First-principles data

- 3R-tungsten disulfide [R3m, #160]: rVV10 volume of the conventional unit cell (hexagonal axes) 167.1 Å³, number of formula units Z 3
- KBiO3 [R-3]: DFT-r2SCAN conventional cell volume (hexagonal axes, 30 atoms) 513.0 Å³
- thallium lutetium oxide TlLuO2 [R-3m, #166]: DFT-r2SCAN unit cell volume (hexagonal axes, Z = 3) 194.5 Å³, volume per atom 16.21 Å³
- calcium copper telluride CaCu2Te2 [P-3m1, #164]: DFT-r2SCAN cell volume V (5 atoms) 119.1 Å³, volume per atom 23.82 Å³
- IrZn8 [I4/mmm]: DFT-r2SCAN cell volume 249.2 Å³, number of formula units Z 2
- intermetallic AgCu2In4 [R-3m, #166]: DFT-r2SCAN unit-cell volume (hexagonal axes, Z = 3) 435.4 Å³
- CrRuPt4 [Amm2]: DFT-PBEsol unit cell volume 171.2 Å³, number of formula units Z 2, volume per atom 14.27 Å³
- indium aluminum oxide InAlO3 [Pm-3m, #221]: DFT-PBE volume of the unit cell 51.36 Å³, number of atoms in the cell 5
- Cd2Mg4S5Se [R3m, #160]: vdW-DF3-opt1 unit cell volume (hexagonal axes) 860.5 Å³, number of formula units Z 3
- HoMn4As2 [P42/mnm]: DFT-PBE volume of the conventional unit cell (14 atoms) 206.4 Å³
- cubic BaF2 [Fm-3m]: r²SCAN+rVV10 unit cell volume (12 atoms) 234.0 Å³, volume per atom 19.50 Å³
- manganese nickel aluminum oxide MnNiAlO4 [Imma, #74]: PBE+U volume of the conventional unit cell 290.6 Å³, number of atoms in the cell 28, volume per atom 10.38 Å³
- MgPb2SnS4 [P2/m]: SCAN+rVV10 unit cell volume 188.1 Å³, number of atoms in the cell 8
- ordered Cd0.5Hg0.25Zn0.25Se0.5S0.5 [Pmm2, #25]: DFT-HSE06 cell volume 206.1 Å³, number of atoms in the cell 8
- MgHg3S2Te2 [Pm]: PET-OMAD-S (machine-learned potential) volume of the conventional unit cell 233.0 Å³, number of formula units Z 1
- hafnium zirconium titanium nitride HfZr2TiN4 [Pmmm, #47]: GAM unit cell volume 92.74 Å³, number of formula units Z 1, volume per atom 11.59 Å³
- InAlAsBi [P3m1, #156]: DFT-r2SCAN volume of the unit cell 120.1 Å³, number of atoms in the cell 4
- nadorite (PbSbO2Cl): DFT-PBEsol cell volume V (Z = 4) 368.3 Å³
- CePt [Cmcm]: PET-OMat (a learned potential that was trained on PBE), at its own relaxed structure and not DFT's unit cell volume (Z = 4) 188.8 Å³
- titanium arsenide [P63/mmc, #194]: MACE-MPA-0 (machine-learned potential) volume of the unit cell 140.8 Å³, number of formula units Z 4
- barium gallium silver oxide Ba2GaAgO4 [P4/mmm, #123]: SevenNet-0 (machine-learned potential) unit cell volume (8 atoms) 138.3 Å³
- yttrium scandium sulfide Y3Sc5S8 [R-3m, #166]: DFT-r2SCAN cell volume (hexagonal axes, Z = 3) 911.0 Å³, volume per atom 18.98 Å³
- fct PtFe: MEAM (force field) volume of the unit cell 26.30 Å³, number of atoms in the cell 2, volume per atom 13.15 Å³
- calcium titanate [P4mm, #99]: DFT-PBE volume of the conventional unit cell (5 atoms) 63.78 Å³, volume per atom 12.76 Å³